Simulation summary

DFT-PBEsol gives EuZnAl3 (F222) a near-Fermi-level density of states (DOS, window half-width ≈ 0.4 eV) of 1.387 states/eV per atom, a spin polarization near the Fermi level of 82.56 %, a G$_{Hill}$ of 43.86 GPa, an isotropic Young's modulus in the Voigt–Reuss–Hill (VRH) scheme of 107.5 GPa, a maximum atom-resolved spin moment of 6.768 μ_B and a Voigt-Reuss-Hill Poisson ratio ν$_{VRH}$ of 0.225.

LDA (VWN) predicts that PtCo3Si8 (Cmmm) has a near-Fermi-level density of states (DOS, window half-width ≈ 0.4 eV) of 0.292 states/eV per atom.

DFT-r2SCAN predicts that Co$_2$Mo$_2$W (I4mm) has a near-Fermi-level density of states (DOS, window half-width ≈ 0.4 eV) of 0.605 states/eV per atom, a spin polarization near the Fermi level of -35.86 % and a maximum atom-resolved spin moment of 1.314 μ_B.

DFT-PBEsol predicts that GePbSc$_2$ (Pm) has a near-Fermi-level density of states (DOS, window half-width ≈ 0.4 eV) of 0.575 states/eV per atom, a maximum phonon frequency at Γ (simulation cell) of 241.3 cm^-1 and an energy of mixing ΔE$_{mix}$ (reference states: ScPb and ScGe, both in space group Cmcm) of 78.61 meV per atom.

DFT-r2SCAN predicts that La$_{16}$Mg$_9$Y$_2$ (Cm) (widely separated impurity pair) has a near-Fermi-level density of states (DOS, window half-width ≈ 0.4 eV) of 1.154 states/eV per atom and a defect pairing energy (negative when pairing is favourable) of -0.028 eV.

MGGAC gives a neutral Si-on-Mo antisite in Ta3MoSi2C6 (P3m1) (48-atom cell) a near-Fermi-level density of states (DOS, window half-width ≈ 0.4 eV) of 0.343 states/eV per atom.

r²SCAN+rVV10 predicts that Pt substituting for Au (6-fold site) in Au$_7$In$_2$Sb$_2$Zn (Fmmm) (1 out of 14) has a near-Fermi-level density of states (DOS, window half-width ≈ 0.4 eV) of 0.331 states/eV per atom.

DFT-HSE06 predicts that a neutral vacancy on the Rh sublattice in HfRhScZn (F-43m) (supercell of 32 atoms) has a near-Fermi-level density of states (DOS, window half-width ≈ 0.4 eV) of 0.473 states/eV per atom.